Simulation summary

HSE06+SOC gives holes in α-BeCl2 (Ibam) a 300 K Seebeck coefficient when doped to 1e+18 carriers per cubic centimeter of 709 μV K⁻¹, a 300 K Seebeck coefficient when doped to 1e+19 carriers per cubic centimeter of 510 μV K⁻¹, a 300 K Seebeck coefficient when doped to 1e+20 carriers per cubic centimeter of 314 μV K⁻¹ and a 300 K Seebeck coefficient when doped to 1e+21 carriers per cubic centimeter of 127 μV K⁻¹.